Simulation summary

monoclinic BaFe₂F₈ in C2, #5 | r2SCAN+U | Pugh ratio (K/G): 2.10 | longitudinal speed of sound: 4.86 km s⁻¹ | speed of sound (transverse waves): 2.62 km s⁻¹ | Debye sound velocity vD: 2.93 km s⁻¹ | Debye temp.: 362 K | minimum lattice thermal conductivity: 0.97 W m⁻¹ K⁻¹
Ni6CuZn2 in C2/m | DFT (r2SCAN) (remark: metallic, and in good metals electrons carry most of the heat) | Pugh ratio (K/G): 2.40 | longitudinal speed of sound: 5.69 km s⁻¹ | speed of sound (transverse waves): 2.94 km s⁻¹ | Debye sound velocity vD: 3.30 km s⁻¹ | Debye temp.: 441 K | minimum lattice thermal conductivity: 1.3 W m⁻¹ K⁻¹
orthorhombic HfPt₂Zn in Pmmn, #59 | DFT (r2SCAN) (remark: metallic, and in good metals electrons carry most of the heat) | Pugh ratio (K/G): 3.13 | longitudinal speed of sound: 4.15 km s⁻¹ | speed of sound (transverse waves): 1.96 km s⁻¹ | Debye sound velocity vD: 2.21 km s⁻¹ | Debye temp.: 261 K | minimum lattice thermal conductivity: 0.71 W m⁻¹ K⁻¹
tetragonal TaFe₄Al₃ in P4/mmm, #123 | DFT (r2SCAN) (remark: metallic, and in good metals electrons carry most of the heat) | Pugh ratio (K/G): 1.42 | longitudinal speed of sound: 6.14 km s⁻¹ | speed of sound (transverse waves): 3.70 km s⁻¹ | Debye sound velocity vD: 4.09 km s⁻¹ | Debye temp.: 520 K | minimum lattice thermal conductivity: 1.4 W m⁻¹ K⁻¹
trigonal InHfTaO₆ in P3̄1c, #163 | DFT (r2SCAN) | Pugh ratio (K/G): 2.13 | longitudinal speed of sound: 5.83 km s⁻¹ | speed of sound (transverse waves): 3.13 km s⁻¹ | Debye sound velocity vD: 3.50 km s⁻¹ | Debye temp.: 451 K | minimum lattice thermal conductivity: 1.3 W m⁻¹ K⁻¹
triclinic LiZnBO₃ in P1̄, #2 | DFT (r2SCAN) | Pugh ratio (K/G): 2.21 | longitudinal speed of sound: 6.42 km s⁻¹ | speed of sound (transverse waves): 3.41 km s⁻¹ | Debye sound velocity vD: 3.81 km s⁻¹ | Debye temp.: 529 K | minimum lattice thermal conductivity: 1.6 W m⁻¹ K⁻¹
Ba3NbV2O9 in Cm | r2SCAN+U | Pugh ratio (K/G): 1.53 | longitudinal speed of sound: 6.77 km s⁻¹ | speed of sound (transverse waves): 4.00 km s⁻¹ | Debye sound velocity vD: 4.43 km s⁻¹ | Debye temp.: 562 K | minimum lattice thermal conductivity: 1.5 W m⁻¹ K⁻¹
LaMgB5O10 in P21/c | DFT (r2SCAN) | Pugh ratio (K/G): 1.94 | longitudinal speed of sound: 8.13 km s⁻¹ | speed of sound (transverse waves): 4.49 km s⁻¹ | Debye sound velocity vD: 5.01 km s⁻¹ | Debye temp.: 708 K | minimum lattice thermal conductivity: 2.1 W m⁻¹ K⁻¹
tetragonal CaSc₄Ga₅ in P4/mmm, #123 | DFT (r2SCAN) (remark: metallic, and in good metals electrons carry most of the heat) | Pugh ratio (K/G): 2.20 | longitudinal speed of sound: 4.88 km s⁻¹ | speed of sound (transverse waves): 2.59 km s⁻¹ | Debye sound velocity vD: 2.90 km s⁻¹ | Debye temp.: 320 K | minimum lattice thermal conductivity: 0.77 W m⁻¹ K⁻¹
hexagonal Sr₃BiN in P6₃/mmc, #194 | r2SCAN+rVV10 | Pugh ratio (K/G): 1.91 | longitudinal speed of sound: 3.24 km s⁻¹ | speed of sound (transverse waves): 1.80 km s⁻¹ | Debye sound velocity vD: 2.01 km s⁻¹ | Debye temp.: 194 K | minimum lattice thermal conductivity: 0.40 W m⁻¹ K⁻¹
monoclinic Na₂ZnGeO₄ in Pc, #7 | DFT (r2SCAN) | Pugh ratio (K/G): 2.63 | longitudinal speed of sound: 5.50 km s⁻¹ | speed of sound (transverse waves): 2.76 km s⁻¹ | Debye sound velocity vD: 3.10 km s⁻¹ | Debye temp.: 390 K | minimum lattice thermal conductivity: 1.1 W m⁻¹ K⁻¹
Sc5HfP6 in C2/m | DFT (r2SCAN) (remark: metallic, and in good metals electrons carry most of the heat) | Pugh ratio (K/G): 1.42 | longitudinal speed of sound: 6.98 km s⁻¹ | speed of sound (transverse waves): 4.20 km s⁻¹ | Debye sound velocity vD: 4.65 km s⁻¹ | Debye temp.: 523 K | minimum lattice thermal conductivity: 1.2 W m⁻¹ K⁻¹
tetragonal CaZn₂Ga₂ in I4/mmm, #139 | DFT (r2SCAN) (remark: metallic, and in good metals electrons carry most of the heat) | Pugh ratio (K/G): 1.96 | longitudinal speed of sound: 4.42 km s⁻¹ | speed of sound (transverse waves): 2.44 km s⁻¹ | Debye sound velocity vD: 2.72 km s⁻¹ | Debye temp.: 304 K | minimum lattice thermal conductivity: 0.73 W m⁻¹ K⁻¹
Zr3AsTe3 in P21/m | r2SCAN+rVV10 (remark: metallic, and in good metals electrons carry most of the heat) | Pugh ratio (K/G): 1.53 | longitudinal speed of sound: 4.14 km s⁻¹ | speed of sound (transverse waves): 2.45 km s⁻¹ | Debye sound velocity vD: 2.71 km s⁻¹ | Debye temp.: 273 K | minimum lattice thermal conductivity: 0.57 W m⁻¹ K⁻¹
tetragonal Ti₃RuIr₂ in P4/mmm, #123 | DFT (r2SCAN) (remark: metallic, and in good metals electrons carry most of the heat) | Pugh ratio (K/G): 2.48 | longitudinal speed of sound: 5.51 km s⁻¹ | speed of sound (transverse waves): 2.82 km s⁻¹ | Debye sound velocity vD: 3.16 km s⁻¹ | Debye temp.: 384 K | minimum lattice thermal conductivity: 1.0 W m⁻¹ K⁻¹
rhombohedral Ti₅Au₂C₃ in R3̄m, #166 | DFT (r2SCAN) (remark: metallic, and in good metals electrons carry most of the heat) | Pugh ratio (K/G): 2.32 | longitudinal speed of sound: 5.82 km s⁻¹ | speed of sound (transverse waves): 3.04 km s⁻¹ | Debye sound velocity vD: 3.41 km s⁻¹ | Debye temp.: 430 K | minimum lattice thermal conductivity: 1.2 W m⁻¹ K⁻¹
monoclinic MnTiVSe₄ in Cm, #8 | DFT (r2SCAN) | Pugh ratio (K/G): 1.65 | longitudinal speed of sound: 4.46 km s⁻¹ | speed of sound (transverse waves): 2.58 km s⁻¹ | Debye sound velocity vD: 2.87 km s⁻¹ | Debye temp.: 313 K | minimum lattice thermal conductivity: 0.72 W m⁻¹ K⁻¹
tetragonal La₂Rh₃PtSi₄ in P4̄m2, #115 | DFT (r2SCAN) (remark: metallic, and in good metals electrons carry most of the heat) | Pugh ratio (K/G): 2.79 | longitudinal speed of sound: 5.20 km s⁻¹ | speed of sound (transverse waves): 2.56 km s⁻¹ | Debye sound velocity vD: 2.87 km s⁻¹ | Debye temp.: 328 K | minimum lattice thermal conductivity: 0.85 W m⁻¹ K⁻¹
tetragonal Sr₂ScO₃Br in P4/nmm, #129 | r2SCAN+rVV10 | Pugh ratio (K/G): 1.46 | longitudinal speed of sound: 5.09 km s⁻¹ | speed of sound (transverse waves): 3.05 km s⁻¹ | Debye sound velocity vD: 3.37 km s⁻¹ | Debye temp.: 387 K | minimum lattice thermal conductivity: 0.92 W m⁻¹ K⁻¹
tetragonal La₂PdIn₈ in P4/mmm, #123 | DFT (r2SCAN) (remark: metallic, and in good metals electrons carry most of the heat) | Pugh ratio (K/G): 1.92 | longitudinal speed of sound: 3.68 km s⁻¹ | speed of sound (transverse waves): 2.04 km s⁻¹ | Debye sound velocity vD: 2.27 km s⁻¹ | Debye temp.: 229 K | minimum lattice thermal conductivity: 0.50 W m⁻¹ K⁻¹
rhombohedral Sc₄PdPtCu₂ in R3̄m, #166 | DFT (r2SCAN) (remark: metallic, and in good metals electrons carry most of the heat) | Pugh ratio (K/G): 2.83 | longitudinal speed of sound: 4.84 km s⁻¹ | speed of sound (transverse waves): 2.37 km s⁻¹ | Debye sound velocity vD: 2.67 km s⁻¹ | Debye temp.: 307 K | minimum lattice thermal conductivity: 0.80 W m⁻¹ K⁻¹
orthorhombic NiGeO₃ in Pmma, #51 | r2SCAN+U | Pugh ratio (K/G): 2.11 | longitudinal speed of sound: 4.97 km s⁻¹ | speed of sound (transverse waves): 2.68 km s⁻¹ | Debye sound velocity vD: 2.99 km s⁻¹ | Debye temp.: 400 K | minimum lattice thermal conductivity: 1.2 W m⁻¹ K⁻¹
perovskite calcium titanate in Pnma, #62 | DFT (r2SCAN) | Pugh ratio (K/G): 1.69 | longitudinal speed of sound: 9.18 km s⁻¹ | speed of sound (transverse waves): 5.28 km s⁻¹ | Debye sound velocity vD: 5.86 km s⁻¹ | Debye temp.: 781 K | minimum lattice thermal conductivity: 2.2 W m⁻¹ K⁻¹ [expt.: longitudinal speed of sound 8.84 km/s (orthorhombic, polycrystal), transverse speed of sound 5.07 km/s (perovskite, isotropic aggregate), Debye temperature 750 K]
orthorhombic Sc₄PtC₂ in Cmcm, #63 | DFT (r2SCAN) (remark: metallic, and in good metals electrons carry most of the heat) | Pugh ratio (K/G): 2.28 | longitudinal speed of sound: 5.84 km s⁻¹ | speed of sound (transverse waves): 3.07 km s⁻¹ | Debye sound velocity vD: 3.44 km s⁻¹ | Debye temp.: 405 K | minimum lattice thermal conductivity: 1.0 W m⁻¹ K⁻¹